DFT results

| compound | space group | method | remark | result |
|---|---|---|---|---|
| SrCd5 | P6/mmm | SOGGA11 | doubtful: it relaxed to a cell whose proportions differ from the given one's by over 8% | volume of the conventional unit cell 174.1 Å³; number of formula units Z 1 |
| Li1 Rb1 Sb1 Tl1 | R3m | PBEsol | - | volume of the conventional unit cell (hexagonal axes) 396.1 Å³; number of formula units Z 3 |
| B1 Fe1 Ni2 | Pnma | r²SCAN | - | unit-cell volume 152.5 Å³; number of atoms in the cell 16 |
| Ti2RhPd | P4/mmm | r²SCAN | - | cell volume (4 atoms) 60.28 Å³ |
| La2Ag3Pd3Al4 | Amm2 | vdW-DF-C09 | - | unit-cell volume (Z = 2) 457.0 Å³; volume per atom 19.04 Å³ |
| C1 N3 V1 W3 | P3m1 | r²SCAN | - | unit cell volume (8 atoms) 79.07 Å³ |
| Al1 Au2 Be1 | P2_1 | PBE | - | unit cell volume 120.6 Å³; number of formula units Z 2; volume per atom 15.07 Å³ |
| C7H6ClNO4S | P-1 | r2SCAN+rVV10 | - | unit cell volume 426.4 Å³; number of atoms in the cell 40 |
| Br6 Cs2 Li1 Sb1 | Fm-3m | r2SCAN+rVV10 | - | unit cell volume 1325 Å³; number of formula units Z 4 |
| Ba1 Ge4 Ir4 | I4/m | r²SCAN | - | conventional cell volume 344.0 Å³; number of atoms in the cell 18 |
| Se2 Si1 | I-42d | r²SCAN | - | cell volume 317.5 Å³; number of formula units Z 4 |
| Ga2 Pd1 Se4 | I-42d | r2SCAN+rVV10 | - | volume of the unit cell 2204 Å³; number of formula units Z 12; volume per atom 26.24 Å³ |
| Cd1 Nd2 Te4 | Fd-3m | r²SCAN | - | conventional cell volume 2129 Å³; number of formula units Z 8 |
| Au1 Mo6 Se6 | C2/m | r2SCAN+rVV10 | - | volume of the conventional unit cell 563.2 Å³; number of atoms in the cell 26; volume per atom 21.66 Å³ |
| Cd1 Cu1 Ga1 Se3 | Cm | r²SCAN | - | conventional cell volume 288.0 Å³; number of formula units Z 2 |
| Cd1 Hg1 Se4 Zn2 | Cm | PET-MAD-S 1.6+D3(BJ) (machine-learned potential) | - | cell volume 406.7 Å³; number of formula units Z 2 |
| Ag3 Hg1 | Pm-3m | r²SCAN | - | cell volume 73.49 Å³; number of atoms in the cell 4 |
| Ti1 Zr3 | Pmm2 | r²SCAN | - | cell volume 87.96 Å³; number of formula units Z 1 |
| Y4Sc5Zr2Rh9B16 | R-3m | r²SCAN | - | cell volume (hexagonal axes) 1367 Å³; number of atoms in the cell 108 |
| Ba2 In1 Sm1 Te5 | Cmc2_1 | r²SCAN | - | cell volume (36 atoms) 1353 Å³; volume per atom 37.59 Å³ |
| Li7TaO6 | R3 | PBEsol | - | unit cell volume (hexagonal axes) 385.7 Å³; number of atoms in the cell 42; volume per atom 9.184 Å³ |
| Ca2 I2 O1 | Cmmm | PBEsol | - | unit cell volume 271.9 Å³; number of formula units Z 2 |
| Bi5 Cs1 Ti2 Zn1 | Cmmm | r2SCAN+rVV10 | - | volume of the unit cell 547.2 Å³; number of formula units Z 2 |
| Mg6ZnAl2 | P-62m | r²SCAN | - | cell volume V (Z = 1) 178.9 Å³ |